{"formula": "melt-quenched amorphous Ge0.22Sb0.05Te0.49Se0.24", "xc": "r2SCAN+rVV10", "remark": "a learned potential made the glass; this method failed its lab check; its conductivities tend to be low", "Allen-Feldman thermal conductivity (600 K) [W/(m K)]": 0.124}